Calculated properties

CuIrSiS4 in Imma by r2SCAN with spin–orbit coupling (remark: The undoped crystal's own electrons and holes change the coefficient by 10 μV/K or more up to 10¹⁸ per cm³ at 900 K, and the second set's often at heavier doping and lower temperature too. Those values hang on the gap, and on giving electrons and holes the same relaxation time. r2SCAN usually makes a gap too narrow. HSE06 gives these bands a gap of 2.05 eV) → intrinsic Seebeck coefficient at 900 K with DOS scattering -755 μV K⁻¹
AgSnSbS4 in Imma, No. 74 by r2SCAN with spin–orbit coupling (remark: The undoped crystal's own electrons and holes change the coefficient by 10 μV/K or more up to 10²⁰ per cm³ at 300 K, up to 10²⁰ at 600 K and up to 10²¹ at 900 K, and the second set's often at heavier doping and lower temperature too. Those values, of which some even have their sign reversed, hang on the gap, and on giving electrons and holes the same relaxation time. r2SCAN usually makes a gap too narrow. HSE06 gives these bands a gap of 0.43 eV) → intrinsic Seebeck coefficient at room temperature with DOS scattering -139 μV K⁻¹, intrinsic Seebeck coefficient at 600 K with DOS scattering -97 μV K⁻¹, intrinsic Seebeck coefficient at 900 K with DOS scattering -92 μV K⁻¹